When Cr1 Ga6 La2(110) (space group No. 225) (6.3 Å thin film) is calculated with DFT-HSE06 (remark: not the ground state; doubtful: it includes the strain energy of another functional's geometry), the surface energy per unit area is 1.07 J m-2.

We ran r²SCAN+rVV10 on chalcopyrite MgSnAs2(103) and found that its surface energy per unit area is 0.84 J m-2.

When Mg1 O6 Pd1 U1(0001) (space group No. 149) is calculated with DFT-r2SCAN, the surface energy per unit area is 0.64 J m-2.

We ran DFT-r2SCAN on a (001) slab of gallium tantalate (GaTaO4) (space group No. 30) and found that its surface energy per unit area is 1.17 J m-2.

When Ag1 Al1 Cd2 Te4(101) (space group No. 121) is calculated with r²SCAN+rVV10, the surface energy per unit area is 0.44 J m-2.

When Al2 Ge1 Mg1 N4(120) (space group No. 31) is calculated with DFT-r2SCAN, the surface energy per unit area is 2.14 J m-2.

When Mo1 N4 V3(001) (space group No. 42) is calculated with DFT-r2SCAN, the surface energy per unit area is 2.94 J m-2.

When K1 Sc1 Te2(10-14) (space group No. 166) is calculated with DFT-r2SCAN, the surface energy per unit area is 0.26 J m-2.

When Al1 Fe1 Ir1 Nb1(110) (space group No. 216) (4.3 Å thin film) is calculated with DFT-r2SCAN, the surface energy per unit area is 2.13 J m-2.

When a (301) slab of tin(II) bromide iodide (SnIBr) (space group No. 62) is calculated with r²SCAN+rVV10, the surface energy per unit area is 0.18 J m-2.

We ran DFT-r2SCAN on In5 La5 O24 Sr4 Ta2(101) (space group No. 2) and found that its surface energy per unit area is 1.19 J m-2.

We ran DFT-r2SCAN on Cu1 Er3 S7 Sn1(10-10) (space group No. 173) (S termination above S and Er) and found that its surface energy per unit area is 0.58 J m-2.

We ran DFT-PBEsol on In1 Pd2 Sb1(201) (space group No. 123) and found that its surface energy per unit area is 0.72 J m-2.

We ran r²SCAN+rVV10 on Ag1 S2 Yb1(100) (space group No. 141) and found that its surface energy per unit area is 0.74 J m-2.

We ran DFT-r2SCAN on Cd3 K2 P4 Si1(01-11) (space group No. 164) and found that its surface energy per unit area is 0.39 J m-2.

When Ca1 Y1 Zn4(031) (space group No. 71) is calculated with DFT-r2SCAN, the surface energy per unit area is 1.09 J m-2.

When a (110) slab of vanadium dioxide(R) (6.4 Å thin film) is calculated with vdW-DF2 (remark: doubtful: it includes the strain energy of another functional's geometry), the surface energy per unit area is 0.35 J m-2.

When L21 ScPd2Al(211) is calculated with DFT (LDA) (remark: perhaps lowered by a distortion), the surface energy per unit area is 1.77 J m-2.

When B1 Bi1 S4 Sn1(001) (space group No. 4) (Bi termination above S) is calculated with r²SCAN+rVV10, the surface energy per unit area is 0.24 J m-2.

When the (120) surface of Ta4MoAs4 (space group I4/m) is calculated with DFT-r2SCAN, the surface energy per unit area is 1.33 J m-2.

When cubic titanium(IV) sulfide(100) (space group No. 227) (TiS2 termination above TiS2) is calculated with DFT-r2SCAN, the surface energy per unit area is 0.44 J m-2.

When Sc1 Te2 V1(20-21) (space group No. 164) is calculated with r²SCAN+rVV10, the surface energy per unit area is 0.82 J m-2.

We ran DFT-r2SCAN on Re1 W3 Zr2(110) (space group No. 212) and found that its surface energy per unit area is 3.18 J m-2.

When the (100) surface of Zr2Sb (space group I4/mmm) (6.1 Å film) is calculated with TM (remark: doubtful: it includes the strain energy of another functional's geometry), the surface energy per unit area is 1.80 J m-2.